| Compound | Space group | Method | Result |
|---|---|---|---|
| SrBiCuS3 | P4/nmm | DFT (r2SCAN) | unit cell volume (Z = 2) 275.9 Å³ |
| Ta14NbAl | No. 65 | DFT (r2SCAN) | cell volume V (32 atoms) 572.2 Å³; volume per atom 17.88 Å³ |
| Ca2ZnSnN | No. 123 | DFT (r2SCAN) | unit cell volume 102.4 Å³; number of atoms in the cell 5 |
| MgCuAs | No. 62 | DFT (r2SCAN) | unit-cell volume (Z = 8) 389.0 Å³ |